formula	space group	functional	result
SnPtS<sub>2</sub>Se<sub>2</sub>	P-6m2, No. 187	LDA	frequency of the lowest Γ-point optical mode (negative values denote imaginary frequencies) 29.02 1/cm
tin (101) on a niobium arsenide (103) substrate, coincidence cell 3	-	r2SCAN+rVV10	work per unit area to separate the interface into two free surfaces 1.24 J m⁻²; minimum interfacial distance 2.68 angstrom; contact potential difference (CPD) -0.534 eV